Simulation summary

* MgPdAu6 (Fmmm): EAM (force field) conventional cell volume (32 atoms) 544.8 Å³
* ordered CdS0.8Te0.2 (No. 82): DFT-r2SCAN conventional cell volume (20 atoms) 542.0 Å³
* orthorhombic CoP: revPBE+D3 conventional cell volume (8 atoms) 86.72 Å³, volume per atom 10.84 Å³
* Ga1 Se1 Zr3 (No. 63): DFT-HSE06 conventional cell volume (Z = 4) 419.6 Å³